Calculated properties

Crystal & Symmetry & System & Theory & Remark & Result & measured \\
\hline
CuAu-type In$_{0.5}$Ga$_{0.5}$P & - & - & r2SCAN+rVV10 & - & mean atomic volume 22.7 A^3/atom & - \\
Ga$_{6}$Cu$_{4}$Sr & No. 187 & - & r2SCAN meta-GGA & - & interband imaginary permittivity ε″ at 0.5 eV 146; interband imaginary permittivity ε″ at 0.75 eV 76; interband imaginary permittivity ε″ at 1 eV 66; interband imaginary permittivity ε″ at 1.25 eV 46; interband imaginary permittivity ε″ at 1.5 eV 37; interband imaginary permittivity ε″ at 2 eV 24 & - \\
Hf$_{3}$MgN$_{4}$ & No. 221 & - & G0W0@r2SCAN & - & inelastic lifetime τ of 2 eV electrons in the G0W0 approximation 9.2 fs; G0W0 electron inelastic mean free path at 2 eV 7.1 nm; G0W0 electron inelastic mean free path at 5 eV 1.5 nm; G0W0 hole lifetime at 2 eV 6.0 fs; hole λ$_{inel}$ (2 eV, G₀W₀) 4.88 nm & - \\
NaAsF$_{6}$ & No. 225 & mobile holes (h⁺) & r2SCAN with spin–orbit coupling & The holes are so heavy that they may hop rather than move in bands, which the calculation assumes & Seebeck coefficient at 300 K and a carrier concentration of 1e+18 cm⁻³ 852 uV/K; Seebeck coefficient at 300 K and a carrier concentration of 1e+19 cm⁻³ 654 uV/K; Seebeck coefficient at 300 K and a carrier concentration of 1e+20 cm⁻³ 455 uV/K; Seebeck coefficient at 300 K and a carrier concentration of 1e+21 cm⁻³ 256 uV/K & - \\
Mg$_{2}$Na$_{14}$Te$_{9}$ & No. 147 & vacancy on the magnesium sublattice & r2SCAN+rVV10 with HSE06 band edges & further charges may be stable & free-to-bound emission linewidth at 300 K (electron capture in charge state -1) 0.39 eV & - \\
Bi$_{4}$O$_{4}$I$_{3}$Cl & No. 38 & - & r2SCAN shifted to the HSE06 gap with spin–orbit coupling & - & n$_{a}$(589 nm) 3.16; b-axis refractive index at 589 nm 3.10; index of refraction for c-polarized light (589 nm) 2.74 & - \\
V$_{5}$Nb & No. 65 & - & DFT (PBEsol) & - & mean atomic volume 13.8 A^3/atom & - \\
Heusler FeCo$_{2}$Si & - & - & r2SCAN+rVV10 & - & magnetic moment 1.50 μ_B/atom & saturation moment per atom = 1.5 μB (L2_1, 5 K, bulk, prepared at 1000 C) \\